DFT results

[PET-OMat-S (machine-learned potential)] MnFeAs (P-62m): unit cell volume = 118.0 Å³, number of formula units Z = 3
[PBE+D3] rhombohedral ordered AlAs0.5P0.5 (R3m): unit cell volume (hexagonal axes) = 265.3 Å³, number of atoms in the cell = 12
[PBEsol] rhombohedral Zr3Si3N8 (R3): unit cell volume (hexagonal axes, 42 atoms) = 489.7 Å³, volume per atom = 11.66 Å³
[r²SCAN] Cu2RhAl3 (P4/mmm): unit cell volume (6 atoms) = 78.22 Å³
[SevenNet-0 (machine-learned potential)] monoclinic PtPd8Zn2 (C2/m): unit cell volume (Z = 2) = 334.2 Å³
[r²SCAN] monoclinic Y2Cu2Al3 (C2/m): unit cell volume (Z = 2) = 260.4 Å³, volume per atom = 18.60 Å³
[r2SCAN+rVV10] monoclinic Mg(ClO2)2 (P2_1/m): unit cell volume (Z = 2) = 206.9 Å³
[PBE] CoNiCuSn (P21/m): unit cell volume = 107.8 Å³, number of atoms in the cell = 8